Simulation summary

1. Mg2Au9Zn3 (C222, no. 21): DFT (r2SCAN) states at Fermi level with spin-orbit coupling 0.29 per eV per atom
2. BaLaCuTeSe2 (Cmcm, no. 63): hybrid DFT (HSE06) calculated band gap 1.68 eV
3. TlAgTe (Pnma, no. 62), Sr dopant on an Ag site (Sr_Ag), at the chemical potential limit most favorable to the defect: r2SCAN+rVV10 with HSE06 band edges formation energy with Fermi level at valence band top (charge +1) 0.95 eV, formation energy with Fermi level at valence band top (charge 0) 2.03 eV
4. TiTa5W6 (Immm, no. 71): DFT (r2SCAN) shear modulus 70.5 GPa, Young's modulus 193 GPa, Poisson ratio 0.37, density 17.1 g/cm³, hydrostatic bulk modulus 247 GPa, universal anisotropy index 0.04